Task: estimate the r²SCAN result for NaYF$_{4}$ (sodium yttrium tetrafluoride) (P4/mmm, No. 123).
Answer: conventional cell volume 78.42 Å³ and number of formula units Z 1

Task: estimate the r²SCAN+rVV10 result for HfZrSe2S4 (Pm).
Answer: conventional cell volume 172.8 Å³ and number of formula units Z 1

Q: What does r²SCAN give for Sc$_{2}$ZnSnN$_{4}$ (Pm, No. 6)?
A: The conventional cell volume is 112.2 Å³ and the number of atoms in the cell is 8.

Q: What does B3LYP give for MgB$_{2}$S$_{4}$ (I4/m, No. 87)?
A: The conventional cell volume (Z = 2) is 259.4 Å³.

Task: estimate the r²SCAN result for LaAgOS (lanthanum silver oxysulfide) (P4/nmm, No. 129).
Answer: conventional cell volume 150.2 Å³ and number of atoms in the cell 8

Task: estimate the r²SCAN result for GeSb (Fm-3m).
Answer: conventional cell volume 192.0 Å³ and number of formula units Z 4

Task: estimate the PBEsol result for 413 MAX phase Ti$_{4}$AlN$_{3}$.
Answer: conventional cell volume (16 atoms) 177.1 Å³

Task: estimate the PET-OMAD-S (machine-learned potential) result for Ti$_{2}$Pt$_{2}$GeSn (R3m, No. 160).
Answer: conventional cell volume (hexagonal axes, 18 atoms) 330.3 Å³ and volume per atom 18.35 Å³